Calculated properties

Sn4Ni8CaSr [I422] | r2SCAN | density: 7.66 g/cm³ | energy above competing phases: 10 meV/atom | cohesive energy: 4.17 eV/atom | states at Fermi level: 0.63 per eV per atom